compound & space group & method & result \\
\hline
Pm-3m LaMg(110) on F-43m ZnS(110) & - & r2SCAN+rVV10 & d$_{min}$ (film–substrate) 2.86 Å; dipole-induced potential shift at the interface -1.16 eV \\
diiron arsenide (Fe$_{2}$As) & P4/nmm & LAK & formation energy per atom 0.05 eV per atom \\